crystal & space group & system & method & result \\
\hline
CsRb2CdF5 & Immm & -2.25% biaxial strain in the (100) plane, other dimensions held & HSE06+BSE & binding energy of the lowest direct exciton 1.265 eV; refractive index at 589 nm with excitons 1.560 \\
YHfN & P$\bar{6}$m2 & - & r2SCAN & density 8.87 g/cm³; energy above competing phases 203 meV/atom; cohesive energy 6.23 eV/atom; states at Fermi level 0.32 per eV per atom \\